compound; functional; interlayer gap d_gap (nucleus to nucleus) [Å]
two-layer Mg₃Si₂O₅(OH)₄; r2SCAN+rVV10; 2.111